We ran r²SCAN+rVV10 on orthorhombic BaSbO2At in No. 63 and found that its electron DOS mass m_de is 1.1 m_e, its 300 K effective density of conduction-band states N_C is 2.9e+19 cm⁻³, its energy difference between the first and second conduction bands is 0.59 eV, its effective hole mass is 2.3 m_e, its m_dh* is 3.8 m_e and its N_v at room temperature is 1.8e+20 cm⁻³.